Within r²SCAN+rVV10, AgAlSe2 (P-4m2) is found to have an ab-plane effective electron mass of 0.15 m_0 and an effective mass of electrons along the crystallographic c axis of 0.21 m_0.
Bi₇ScTi₆O₂₄ (P1, no. 1) was studied in r2SCAN, where its electron effective mass at 6° from the b axis equals 0.84 m_0 and its m_e* (6° from a*) equals 0.88 m_0.
CaLaY₂ (R3̄m, no. 166) was studied in r2SCAN, where its unscreened intraband plasma energy equals 2.68 eV, its minimum Drude plasma frequency over polarization directions equals 2.59 eV, its lowest plasmon energy equals 10.06 eV, its −ε′/ε″ (633 nm) equals 0.53, its solar absorptance of an opaque sample equals 35 % and its T_lum (film thickness 10 nm) equals 30 %.
Within HSE06 with r²SCAN's spin-orbit shift, a vertical BiI₃/WSe₂ heterostructure of monolayers is found to have a theoretical E_g(WSe₂) of 1.72 eV and a theoretical E_g(BiI₃) of 2.16 eV.
Within r2SCAN, Zr2Cu (I4/mcm) is found to have a magnitude of C_Q(Cu) of 7.88 MHz and a max. NQR freq. (Cu) of 3.94 MHz.
calcium strontium orthosilicate (Cmcm, no. 63) was studied in MACE-MPA-0 (machine-learned potential), where its incompressibility equals 132 GPa.
Within HSE06, a random solid solution of Pb₀.₂₅Mn₀.₇₅S (Fm3̄m, no. 225) is found to have a theoretical VBM–CBM gap of 1.77 eV.
Within r2SCAN, Heusler Fe₂TiGe (at 300 K) is found to have a phonon frequency below which 50% of the heat is carried for a grain size of 100 nm of 182 cm⁻¹ and a phonon frequency below which 90% of the heat is carried for a grain size of 100 nm of 284 cm⁻¹.
Within r²SCAN+U, a (011)-oriented surface of manganese sulfate (Cmcm, no. 63) (outermost layer 2 O, subsurface 2 O and S) is found to have a surface energy per unit area of 0.52 J m-2.
C₁₆H₁₂CdN₆S₄ (P2₁/c, no. 14) was studied in r²SCAN+rVV10 shifted to the HSE06 gap, where its n(0) equals 1.95, its electronic dielectric constant equals 3.79, its refractive index at 589 nm equals 2.11, its long-wavelength birefringence equals 0.258, its Δn at 589 nm equals 0.427 and its direct optical absorption onset E_onset at 1 μm⁻¹ equals 2.27 eV.
NaF(100) [Fm3̄m] grown on HfO₂(111̄) [P2₁/c] was studied in r²SCAN+rVV10, where its work of separation equals 0.695 J m-2, its minimum atom–atom distance between film and substrate equals 2.24 angstrom and its interface dipole equals -2.22 eV.
Within r2SCAN, a carbon atom occupying a nitrogen lattice site (CN) (next to 3 In and 3 Sc) in ordered Sc₀.₅In₀.₅N (C2/c, no. 15) (1 in 16) is found to have a lattice parameter a of 11.25 angstrom, a cell parameter along the b axis of 6.467 angstrom, a lattice parameter c of 5.636 angstrom, a mean dopant–neighbour distance over the 6 closest atoms of 2.306 angstrom and a lattice volume change on a per-atom basis of 0.733 %.
Within PET-MAD-S 1.6 (machine-learned potential), CaLaGaSi (Amm2) is found to have a lowest zone-centre optic mode frequency (negative when imaginary) of 97.10 cm⁻¹.
Cu₄InP₁₀ (R3m, no. 160) was studied in r2SCAN (remark: metallic, and in good metals electrons carry most of the heat), where its bulk-to-shear modulus ratio equals 1.63, its v_l equals 5.45 km s⁻¹, its shear-wave speed c_s equals 3.17 km s⁻¹, its v_m equals 3.52 km s⁻¹, its Debye temperature equals 398 K and its minimal lattice thermal conductivity (k_min) equals 0.95 W m⁻¹ K⁻¹.
Within HSE06, a niobium atom occupying a hafnium site (NbHf) in glassy Al₀.₂₅Hf₀.₁₂₅O₀.₆₂₅ (remark: this method missed its lab check; a learned potential made the glass; often inside a band) is found to have a site-to-site standard deviation of the vertical transition level (0 → -1) relative to the valence band maximum of 0.29 eV.
Within r2SCAN, 99Ru Mössbauer spectroscopy of Yb₂RhRuO₆ (C2/m, no. 12) is found to have an isomeric shift of ruthenium referred to Ru metal of -0.38 mm/s, a Ru quadrupole coupling constant of 0.78 mm/s, a zz component of the Ru electric-field-gradient tensor in its principal axis system of 10.0 ×10²¹ V/m² and a η_Q(Ru) of 0.35.
Within r²SCAN+U, LiCuF₃ (Cc, no. 9) is found to have a shortest Cu–F bond length of 1.88 angstrom and a shortest Li–F bond length of 1.91 angstrom.
Sb4SiSe8 (F-43m) was studied in MS-B86bl, where its V/N equals 30.0 A^3/atom.
orthorhombic-I zirconia (-0.8% biaxial strain in the (001) plane) was studied in r2SCAN, where its CBM effective mass equals 1.46 m_0.
NaTl2CeBr6 (P21/c) was studied in r²SCAN+U, where its V/N equals 34.7 A^3/atom.
VSb4O12 (P1) was studied in derived from the RPA on the spins' coupling (on r²SCAN+U's orbitals) (remark: too small to rank the orders), where its ΔE_RPA = E(FM) − E(lowest antiparallel order) equals 0.0 meV per magnetic atom.
BaSrCr2O8 (R-3) was studied in r2SCAN, where its magnitude of C_Q(Sr) equals 1.44 MHz, its max. NQR freq. (Sr) equals 0.241 MHz, its zz component of the Cr electric-field-gradient tensor in its principal axis system equals 1.22 ×10²¹ V/m², its η_Q(Cr) equals 0.00, its magnitude of C_Q(Cr) equals 4.42 MHz and its max. NQR freq. (Cr) equals 2.21 MHz.
Within r2SCAN, LaYAuSi₃ (Fmmm, no. 69) is found to have a position of the reflectivity dip of 440 nm and a reflectance at the dip of 44 %.
gadolinium vanadate (P4/nbm, no. 125) was studied in r2SCAN, where its average gadolinium spin moment with its induced spin polarisation included equals 7 Bohr magnetons.
BaLa₅Se₆ (C2/m, no. 12) was studied in r²SCAN+rVV10, where its L* value equals 56, its redness (a*) equals -9, its yellowness (b*) equals 32 and its CIELAB chroma equals 34.
Within HSE06, Sc4BS3 (Cmmm) is found to have an electronic density of states near the Fermi level (within about 0.2 eV) of 0.200 states/eV per atom, a G_VRH of 76.33 GPa, a VRH Young's modulus of 184.4 GPa, a Poisson's ratio (Hill) of 0.208, a longitudinal wave speed c_L in a polycrystal of 7.698 km s⁻¹ and a transverse wave speed c_T in a polycrystalline solid of 4.673 km s⁻¹.
Within r²SCAN+rVV10, K₃AlAs₂ (P1̄, no. 2) is found to have an energy above hull (E_hull) of 0.0 meV/atom, a cohesive energy of 2.77 eV atom⁻¹ and a volumetric mass density of 2.64 g/cm^3.
A (001)-oriented surface of VAl₁₂ (Im3̄, no. 204) (7.5 Å film) was studied in PBEsol, where its total magnetic moment per atom equals 0.05 μ_B/atom.
Within r²SCAN+rVV10, HgCdTe₂(100) [P4̄m2] [zincblende (110)] grown on Ag₂BaSnS₄(001) [I222] is found to have a work of separation of 0.325 J m-2, a minimum atom–atom distance between film and substrate of 2.69 angstrom and an interface dipole of -0.0444 eV.
Within B3LYP, Ag₁₆Al₇SiB₈NS₃₁ (P1, no. 1) (no spin) is found to have a ΔH_f of -0.62 eV atom⁻¹.
Within r2SCAN, Ti₃WMo₂B₄ (Amm2, no. 38) is found to have a L* value of 79, a redness (a*) of -1, a yellowness (b*) of 3 and a CIELAB chroma of 3.
CsHoSiS₄ (P2₁2₁2₁, no. 19) (at 600 K) was studied in r²SCAN+rVV10, where its median v_g of heat-carrying phonons along the κ_max direction equals 1.2 km s⁻¹ and its median lifetime of the phonons responsible for heat conduction along the easiest heat-flow direction equals 3.7 ps.